Calculated properties

[DFT-PBE] Ge1 Hf1 in Fm-3m: volume of the conventional unit cell = 161.4 Å³, number of atoms in the cell = 8
[DFT-PBE] CdZn2SSe2 in Cm: volume of the conventional unit cell = 289.7 Å³, number of formula units Z = 2